Computed values

CuZnF5 in C2/c
functional: r2SCAN meta-GGA
ΔE<sub>hull</sub>: 41 meV/atom
cohesive energy of the solid: 3.41 eV per atom
mass per unit volume: 4.52 g/cm^3

SrHfSi₃O₉ in P6̄c2, no. 188
functional: r2SCAN shifted to the HSE06 gap
n(0): 1.65
electronic dielectric constant: 2.71
optical constant n at 589 nm: 1.66
zero-frequency electronic birefringence Δn(0): 0.001
Δn at 589 nm: 0.001
ν<sub>d</sub>: 66

Rb<sub>2</sub>NaNbOF<sub>5</sub> in I4mm, #107
functional: HSE06 hybrid DFT
largest unsigned sphere-projected magnetic moment among niobium sites: 0.39 μB

Ba2SrIn2As4 in C2/m
functional: r2SCAN + spin-orbit coupling
remark: The undoped crystal's own electrons and holes change the coefficient by 10 μV/K or more up to 10¹⁸ per cm³ at 600 K and up to 10¹⁹ at 900 K, and the second set's often at heavier doping and lower temperature too. Those values, of which some even have their sign reversed, hang on the gap, and on giving electrons and holes the same relaxation time. r2SCAN usually makes a gap too narrow. HSE06 gives these bands a gap of 0.73 eV
ratio of electrical conductivity to relaxation time at room temperature without doping: 0.00029 ×10¹⁸ per Ω m s
ratio of electrical conductivity to relaxation time at 600 K without doping: 0.076 ×10¹⁸ per Ω m s
ratio of electrical conductivity to relaxation time at 900 K without doping: 0.63 ×10¹⁸ per Ω m s

Dy<sub>2</sub>NiSn<sub>6</sub> in Cmmm, #65, (001) facet, a half-occupied layer of Dy<sub>2</sub>Sn<sub>2</sub> termination above NiSn<sub>4</sub>
functional: r2SCAN meta-GGA
WF: 3.38 eV

ZrCoRhSn in F-43m, #216
functional: r2SCAN meta-GGA
shear modulus G: 70.4 GPa
E-modulus: 185 GPa
Poisson's ratio: 0.32
mass per unit volume: 9.37 g/cm^3
bulk modulus under hydrostatic loading: 169 GPa
A^U: 0.63

stannite-type Ag<sub>2</sub>ZnSnS<sub>4</sub>, +1.5% biaxial strain in the (001) plane
functional: optB86b-vdW
energy relative to the unstrained structure: 1.514 meV/atom
mean in-plane stress σ<sub>∥</sub> (positive = tensile): 0.737 GPa

Ir<sub>3</sub>B<sub>2</sub> in Fdd2, #43
functional: r2SCAN meta-GGA
unscreened Drude ħω_p: 3.99 eV
smallest eigenvalue of the unscreened plasma frequency tensor: 3.28 eV
Q<sub>LSP</sub> (−ε′/ε″) at 633 nm: 0.03
solar energy absorption of an opaque layer: 43 %
visible light transmission (VLT) through a 10 nm film: 24 %
hyperbolic window width: 0.00 eV

ZrNiPt in Cmcm, #63
functional: r2SCAN meta-GGA
shear modulus G: 67.4 GPa
E-modulus: 181 GPa
Poisson's ratio: 0.35
mass per unit volume: 12.2 g/cm^3
bulk modulus under hydrostatic loading: 195 GPa
A^U: 1.7

Sr4Pd5P5 in Cmcm
functional: DFT (PBEsol)
resistivity ρ<sub>a</sub> at room temperature: 22 μΩ cm
resistivity ρ<sub>b</sub> at room temperature: 56 μΩ cm
resistivity ρ<sub>c</sub> at room temperature: 78 μΩ cm

Ca<sub>2</sub>TiO<sub>4</sub> in Fddd, #70, at 300 K
functional: r2SCAN meta-GGA
median phonon mean free path for heat conduction: 21 nm
κ-weighted median phonon speed: 3.5 km/s
median heat-carrier lifetime: 5.2 ps

SrMnIrO<sub>6</sub> in P312, #149, at 300 K
functional: r2SCAN+U
median phonon mean free path for heat conduction: 29 nm
κ-weighted median phonon speed: 2.6 km/s
median heat-carrier lifetime: 12 ps

NaInCr2O8·2H2O in C2/m
functional: HSE06 hybrid DFT
calculated band gap: 4.09 eV

V<sub>2</sub>CrPd in P4/mmm, #123
functional: r2SCAN meta-GGA
small-sphere absorption in water over the 400–700 nm range: 11 μm²/μm³
small-sphere absorption in water over the 700–1350 nm range: 4.7 μm²/μm³

PaI2Br in Imm2
functional: HSE06 hybrid DFT
calculated band gap: 1.14 eV

Hf0.95Ti0.05O2 in P21/c, random alloy
functional: HSE06 hybrid DFT
calculated band gap: 4.59 eV